Q: What does r²SCAN+rVV10 give for trigonal RbLiTcBr6 (P-31c)?
A: The energy above the ground-state hull is 70 meV/atom, the cohesion energy is 3.15 eV per atom and the ρ is 3.75 g/cm^3.

Task: estimate the HSE06 result for interstitial Sb in PbSb2O6-type CaSb2O6 (P-31m).
Answer: (+/3+) charge transition level above the VBM 2.41 eV and (+/3+) charge transition level below the CBM 2.38 eV

Task: estimate the r²SCAN with HSE06 band edges result for ScSi on SiGe(110).
Answer: electron Schottky barrier 0.76 eV and hole Schottky barrier 0.28 eV

Task: estimate the r²SCAN+rVV10 result for MgZnSn2As4 (I-4) (at 600 K).
Answer: lattice thermal conductivity along the a axis 5.4 W/mK, lattice thermal conductivity along the b axis 5.4 W/mK and lattice thermal conductivity along [001] 5.6 W/mK

Task: estimate the r²SCAN result for Nb4Ni4Si7 (I4/mmm).
Answer: principal EFG component Vzz at the Ni site -2.23 ×10²¹ V/m², η of the EFG at Ni 0.27, magnitude of the Ni quadrupole coupling constant 8.72 MHz and maximum nickel nuclear quadrupole resonance (NQR) frequency 4.41 MHz

Q: What does r²SCAN give for trigonal Sc2Ir3Zn (P-3m1)?
A: The formation enthalpy is -0.84 eV per atom.

Task: estimate the r²SCAN result for the Zr(3d) photoemission peak of tetragonal Zr3GeO8 (I-42m) (reference: zirconium, in space group 194).
Answer: VBM-referenced binding energy (BE) 179.70 eV, XPS chemical shift 0.90 eV, initial-state contribution to the core-level shift -1.18 eV and relaxation contribution to the binding energy shift 2.08 eV

Task: estimate the GGA-PBEsol result for triclinic NaAuI6 (P-1).
Answer: volume per atom 41.3 Å3/atom

Task: estimate the r²SCAN+rVV10 result for a P63/mmc Ti3Al(0001)/R-3c Ga2O3(0001) junction.
Answer: shortest nearest-neighbour distance across the interface 2.18 Å and dipole potential step across the interface 0.75 eV

Q: What does GGA-PBEsol give for Ca2Cu2CoO2S2 (I4/mmm) (remark: doubtful: the average over energy may be far from the value at the Fermi level itself, and can even change the other way)?
A: The density of electronic states g(E) within roughly 0.2 eV on either side of the Fermi level is 0.431 states/eV per atom.

Task: estimate the r²SCAN result for Y3Co2Si4 (C2/m) (remark: metallic, and in good metals electrons carry most of the heat).
Answer: Pugh's ratio B/G 1.51, longitudinal elastic wave velocity (vl) 6.22 km/s, transverse speed of sound 3.69 km/s, vm 4.09 km/s, T_Debye 467 K and minimum lattice contribution to the thermal conductivity 1.1 W/mK

Q: What does r²SCAN+rVV10 give for Rb2Ta3Cl9 (C2/m)?
A: The cohesive energy Ec including the spin-orbit interaction is 4.44 eV per atom.